Computed values

- NbCoSn (space group F-43m): r²SCAN+rVV10 electron density-of-states effective mass 3.06 m0, hole density-of-states effective mass 6.26 m0, minimum energy separation to the next conduction band for states near the CBM 0.10 eV, electron effective mass in the lightest direction 1.44 m0, effective electron mass mn* in the direction of largest mass 1.44 m0, energy of the lowest opposite-spin conduction state above the conduction band minimum 0.00 eV
- Al1 Au1 O5 Y2 (space group P31m, no. 157): DFT-r2SCAN electron density-of-states effective mass 2.76 m0, hole density-of-states effective mass 7.60 m0, minimum energy separation to the next conduction band for states near the CBM 0.44 eV, electron effective mass in the lightest direction 0.58 m0, effective electron mass mn* in the direction of largest mass 6.63 m0, energy of the lowest opposite-spin conduction state above the conduction band minimum 0.00 eV